Simulation summary

r2SCAN+rVV10 gives Nd3Au3Bi4 (I-43d) (remark: 4f levels left out) a hull distance of 0.0 meV per atom, a crystal density of 11.6 g cm⁻³ and a formation energy per atom including spin-orbit coupling of -0.829 eV/atom. r2SCAN meta-GGA predicts that MgTiSiO₅ (Cc, no. 9) (at 600 K) has a 100 × F_cubic/F_harmonic at classical thermal displacements of 19, a four-phonon percentage of the total scattering rate of heat-carrying phonons of 16 and a percent of lattice heat conduction due to interband phonon tunneling of 47. r2SCAN meta-GGA gives Ca₂Au₃ (P4/mbm, no. 127) a mean Bader atomic volume of calcium of 13.5 Å³ and a mean Bader atomic volume of gold of 29.6 Å³. HSE06 hybrid DFT predicts that TiTaSnS6 (Cm) (on the lattice of HfTaSnS6) has a DOS within ~0.2 eV of EF of 0.220 states/eV per atom. r2SCAN+rVV10 gives P42/mnm RuO2(100) on R-3m KBiS2(10-14) (remark: this method failed a lab check: work of separation) a work of separation W_sep of 0.804 J/m^2. r2SCAN meta-GGA gives Ti₃W₇N₁₂ (P3̄1m, no. 162) a crystal density of 11.75 g cm⁻³, a cohesive energy of 6.57 eV/atom and a total DOS at the Fermi energy of 0.39 per eV per atom. r2SCAN+rVV10 with HSE06 band edges gives a film of Au(111) (Fm3̄m) on NiPS₃(001) (C2/m) (remark: this method failed a lab check: a barrier's change between two metals on one substrate) a φBn of 0.976 eV and a φBp of 2.02 eV. r2SCAN+U gives CaMn₃(CO₃)₄ (R32, no. 155) a Mn 3d orbital occupancy per atom of 5.2, a manganese 3d band centre (filled states only, valence band top at zero) of -2.32 eV, a C 2p orbital occupancy per atom of 1.4, a carbon 2p band centre (filled states only, valence band top at zero) of -7.37 eV, an O 2p orbital occupancy per atom of 4.9 and an oxygen 2p band centre (filled states only, valence band top at zero) of -4.55 eV. r2SCAN with HSE06 band edges predicts that a La-on-Ba antisite defect in BaLa₂PtO₅ (P4/mbm, no. 127) has a trap level Et − Ev (0/+1) of 2.83 eV and a donor ionization energy (0/+1) of 0.84 eV. r2SCAN meta-GGA gives HfZr₂Ni₂Pt₂As₄ (Pm, no. 6) a mean Bader atomic volume of hafnium of 13.3 Å³, a mean Bader atomic volume of zirconium of 13.6 Å³, a mean Bader atomic volume of nickel of 12.7 Å³, a mean Bader atomic volume of platinum of 21.3 Å³ and a mean Bader atomic volume of arsenic of 20.1 Å³. PET-OMat-S (machine-learned potential) predicts that Nb₄RuAlC₂ (P6̄m2, no. 187) has a lowest ω_opt(Γ) (< 0 if imaginary) of 62.36 1/cm. r2SCAN + spin-orbit coupling gives γ-Zn₃(PO₄)₂ (P2₁/c, no. 14) an Eg (r2SCAN+SOC) of 4.30 eV. r2SCAN meta-GGA gives a neutral Co vacancy in ZrCoZn₄ (Pmma, no. 51) (24-atom cell, from the pure elements) a formation energy E_f of -0.05 eV. r2SCAN meta-GGA gives ScMnFe₄ (F4̄3m, no. 216) a mean atomic volume of 14.0 Å^3/atom. r2SCAN+U gives SrFeBP₂O₈(OH)₂ (C2/c, no. 15) a ⟨q_Bader⟩(Sr) of 1.71 e, a ⟨q_Bader⟩(Fe) of 2.05 e, a ⟨q_Bader⟩(H) of 0.65 e, a ⟨q_Bader⟩(B) of 2.45 e, a ⟨q_Bader⟩(P) of 3.88 e and a ⟨q_Bader⟩(O) of -1.53 e. r2SCAN meta-GGA gives Be₃(PO₄)₂·2H₂O (C2/c, no. 15) (remark: without LO-TO splitting) a highest-frequency Γ mode without LO–TO splitting of 3670 1/cm.